First-principles data

r2SCAN+rVV10 with HSE06 band edges gives interstitial K in KBiS2 (space group R-3m) (in the growth that favours it most) a formation energy in the +1 charge state with the Fermi level at the valence band maximum of 0.68 eV and a formation energy in the 0 charge state with the Fermi level at the valence band maximum of 2.82 eV.
DFT-r2SCAN gives chalcopyrite ZnSiAs2 (calculated at 300 K) a phonon thermal conductivity of 22 W/mK, an isotope-pure lattice thermal conductivity (LTC) of 23 W/mK, a lattice thermal conductivity at a crystallite size of 100 nm of 7.8 W/mK, a lattice thermal diffusivity αL of 13 mm²/s, a constant-volume volumetric heat capacity ρc_v of 1.74 MJ/(m³ K) and a specific-heat-weighted anharmonic phonon linewidth in percent of frequency of 0.46. In experiments on ZnSiAs2 (I-42d), the thermal conductivity is 14 W/(m K) (298 K).
r2SCAN+rVV10 gives MnLa2MgO6 (space group R-3, No. 148) a maximum site-projected spin moment of 2.585 Bohr magnetons and a mL (most magnetic element) of -0.016 Bohr magnetons.
DFT-r2SCAN gives ordered Ba0.5Sr0.5Bi2O6 (space group C2/m, No. 12) (under biaxial strain of +0.8% in the (001) plane) a lattice parameter a of 12.56 Å, a b of 9.791 Å, a unit cell dimension c of 5.571 Å, a mass density of 6.816 g/cc, a mean nearest-neighbor separation of 2.173 Å and a shortest bond length from Bi to its first coordination sphere of 2.108 Å.
DFT-r2SCAN gives BaSiO3 (space group C2/c, No. 15) a root-mean-square displacement of Ba along one axis at 298 K of 0.087 Å, a root-mean-square displacement of Si along one axis at 298 K of 0.078 Å and a root-mean-square displacement of O along one axis at 298 K of 0.100 Å.
DFT (LDA) predicts that MgCaSrH6 (space group P3m1, No. 156) has a formation energy of -0.58 eV atom⁻¹.
DFT-r2SCAN predicts that a (0001) slab of TaLi7O6 (space group R3, No. 146) has an E_surf of 0.63 J/m2.
DFT-PBEsol gives CuNaC2 (space group P4/mmm, No. 123) (-0.5% [100] uniaxial strain) (remark: doubtful) an orientationally averaged electronic relative permittivity εr,∞ of 4.904 and an isotropically averaged refractive index n(λ → ∞) of 2.215.